Crystal & Symmetry & Theory & Reflectivity (450 nm) [%] & Reflectivity (550 nm) [%] & Reflectivity (633 nm) [%] & Reflectivity (650 nm) [%] \\
\hline
PrP & Fm-3m & r²SCAN+rVV10 & 33 & 32 & 34 & 34 \\
orthorhombic Ti3Pd2Al3 & Immm & r2SCAN & 49 & 55 & 56 & 57 \\
orthorhombic HfTi2Si & Cmcm & r2SCAN & 46 & 47 & 57 & 58 \\
orthorhombic Mg3Co2P2 & Cmcm & r2SCAN & 38 & 44 & 50 & 51 \\
rhombohedral Sc2BiS & R-3m & r2SCAN & 45 & 46 & 46 & 46 \\
monoclinic Ir3Cu & C2/m & r2SCAN & 71 & 73 & 76 & 77 \\
monoclinic Ca3AuGa3 & C2/m & r2SCAN & 48 & 53 & 57 & 57 \\
orthorhombic HfCu5Zn7 & Imm2 & r2SCAN & 49 & 64 & 72 & 72 \\
hexagonal LaPd4Zn6 & P-6m2 & r2SCAN & 55 & 74 & 81 & 81 \\
trigonal Li17Ag3Sn6 & P31m & r2SCAN & 45 & 41 & 43 & 42 \\
Ca2Pt3Ge5 & Ibam & r2SCAN & 47 & 49 & 54 & 55 \\
orthorhombic TbTe3 & Cmcm & r²SCAN+rVV10 & 29 & 45 & 64 & 65 \\
Pd3AgAu4 & C2/m & r2SCAN & 53 & 58 & 61 & 62 \\
cubic HfBi & P213 & r2SCAN & 49 & 48 & 48 & 48 \\
tetragonal Ti5Ru4Ir & P4/mmm & r2SCAN & 62 & 57 & 58 & 58 \\
tetragonal Pd4Se & P-421c & r2SCAN & 47 & 48 & 53 & 54 \\
orthorhombic ordered Sr0.5Ca0.5Ga & Cmcm & r2SCAN & 40 & 51 & 54 & 54 \\
tetragonal ScRhAu2 & I-4m2 & r2SCAN & 59 & 52 & 57 & 57 \\
tetragonal SrMg6Sn2 & P4/mmm & r2SCAN & 67 & 70 & 69 & 70 \\
trigonal Ir2Cu & P-3m1 & r2SCAN & 68 & 69 & 73 & 74 \\
orthorhombic Sc2Cu2Si3 & Cmcm & r2SCAN & 50 & 51 & 52 & 52 \\
cubic TiNiAuZn & F-43m & r2SCAN & 54 & 49 & 52 & 51 \\
orthorhombic La2Zn5Pb & Cmcm & r2SCAN & 55 & 55 & 55 & 55 \\
rhombohedral Sc3Rh4In & R-3m & r2SCAN & 35 & 42 & 52 & 54 \\
orthorhombic Y3AgAu2Zn2In & Amm2 & r2SCAN & 51 & 56 & 60 & 60 \\
tetragonal La2Au3Zn4Ge & P-4m2 & r2SCAN & 55 & 60 & 62 & 64 \\
orthorhombic V2CoRh3 & Cmmm & r2SCAN & 68 & 68 & 68 & 68 \\
tetragonal Ca2Au7Ga & P-4m2 & r2SCAN & 44 & 60 & 67 & 67 \\
orthorhombic HfZr2Rh5 & Pbam & r2SCAN & 50 & 52 & 56 & 57 \\
monoclinic Sr2AgSn3 & Cm & r2SCAN & 56 & 54 & 53 & 53 \\
Y2RhIrB2N2 & P-4m2 & r2SCAN & 33 & 39 & 42 & 41 \\
monoclinic Mg2Au3Ga2 & C2/m & r2SCAN & 64 & 60 & 62 & 62 \\